When NaLi6SbO6 (space group R-3m, no. 166) is calculated with r2SCAN, the mean atoms-in-molecules (AIM) charge on Na is 0.89 e, the mean atoms-in-molecules (AIM) charge on Li is 0.88 e, the mean atoms-in-molecules (AIM) charge on Sb is 3.01 e and the mean atoms-in-molecules (AIM) charge on O is -1.53 e.

When C4H11B10ClNO3Re (space group P1, no. 1) is calculated with r²SCAN+rVV10, the mean atoms-in-molecules (AIM) charge on N is 0.06 e, the mean atoms-in-molecules (AIM) charge on H is -0.47 e, the mean atoms-in-molecules (AIM) charge on Re is 1.47 e, the mean atoms-in-molecules (AIM) charge on B is 0.89 e, the mean atoms-in-molecules (AIM) charge on C is -0.47 e and the mean atoms-in-molecules (AIM) charge on O is -0.88 e.

When Ti2Ni2SnSb (space group R3m) is calculated with r2SCAN, the mean atoms-in-molecules (AIM) charge on Ti is 1.38 e, the mean atoms-in-molecules (AIM) charge on Ni is -1.00 e, the mean atoms-in-molecules (AIM) charge on Sn is -0.30 e and the mean atoms-in-molecules (AIM) charge on Sb is -0.47 e.

We ran r2SCAN on La3ZnGe2 (space group Pnma, no. 62) and found that its mean atoms-in-molecules (AIM) charge on La is 1.25 e, its mean atoms-in-molecules (AIM) charge on Zn is -0.54 e and its mean atoms-in-molecules (AIM) charge on Ge is -1.61 e.

When LaMg3In2 (space group Immm, no. 71) is calculated with r2SCAN, the mean atoms-in-molecules (AIM) charge on La is 1.21 e, the mean atoms-in-molecules (AIM) charge on Mg is 1.29 e and the mean atoms-in-molecules (AIM) charge on In is -2.49 e.

When Fr3Ca2I7 (space group I4/mmm) is calculated with r²SCAN+rVV10, the mean atoms-in-molecules (AIM) charge on Fr is 0.85 e, the mean atoms-in-molecules (AIM) charge on Ca is 1.51 e and the mean atoms-in-molecules (AIM) charge on I is -0.80 e.

When KYZnSe3 (space group Cmcm, no. 63) is calculated with r²SCAN+rVV10, the mean atoms-in-molecules (AIM) charge on K is 0.83 e, the mean atoms-in-molecules (AIM) charge on Y is 1.97 e, the mean atoms-in-molecules (AIM) charge on Zn is 0.71 e and the mean atoms-in-molecules (AIM) charge on Se is -1.17 e.

We ran r²SCAN+rVV10 on Ra2SbI (space group R-3m, no. 166) and found that its mean atoms-in-molecules (AIM) charge on Ra is 1.38 e, its mean atoms-in-molecules (AIM) charge on Sb is -1.90 e and its mean atoms-in-molecules (AIM) charge on I is -0.86 e.

When Y6Bi2SbSe3 (space group C2/m, no. 12) is calculated with r²SCAN+rVV10, the mean atoms-in-molecules (AIM) charge on Y is 1.70 e, the mean atoms-in-molecules (AIM) charge on Bi is -1.73 e, the mean atoms-in-molecules (AIM) charge on Sb is -1.85 e and the mean atoms-in-molecules (AIM) charge on Se is -1.63 e.

When Ti2Cr (space group Cmcm, no. 63) is calculated with r2SCAN, the mean atoms-in-molecules (AIM) charge on Ti is 0.52 e and the mean atoms-in-molecules (AIM) charge on Cr is -1.04 e.

When cobalt tetraphosphide (CoP4) (space group P21/c, no. 14) is calculated with r2SCAN, the mean atoms-in-molecules (AIM) charge on Co is 0.31 e and the mean atoms-in-molecules (AIM) charge on P is -0.08 e.

We ran r2SCAN on Y2MgNi2 (space group P4/mbm, no. 127) and found that its mean atoms-in-molecules (AIM) charge on Y is 1.47 e, its mean atoms-in-molecules (AIM) charge on Mg is 0.91 e and its mean atoms-in-molecules (AIM) charge on Ni is -1.92 e.

When CuAl (space group P6/mmm) is calculated with r2SCAN, the mean atoms-in-molecules (AIM) charge on Cu is -1.43 e and the mean atoms-in-molecules (AIM) charge on Al is 1.43 e.

We ran r2SCAN on Co3Te2Se2 (space group C2/m, no. 12) and found that its mean atoms-in-molecules (AIM) charge on Co is 0.41 e, its mean atoms-in-molecules (AIM) charge on Te is -0.16 e and its mean atoms-in-molecules (AIM) charge on Se is -0.45 e.

We ran r2SCAN on V5W2Cr (space group I4/mmm) and found that its mean atoms-in-molecules (AIM) charge on V is 0.50 e, its mean atoms-in-molecules (AIM) charge on W is -1.14 e and its mean atoms-in-molecules (AIM) charge on Cr is -0.23 e.

When ordered CaMg0.5Zn1.5 (space group R-3m, no. 166) is calculated with r2SCAN, the mean atoms-in-molecules (AIM) charge on Ca is 1.27 e, the mean atoms-in-molecules (AIM) charge on Mg is 1.14 e and the mean atoms-in-molecules (AIM) charge on Zn is -1.23 e.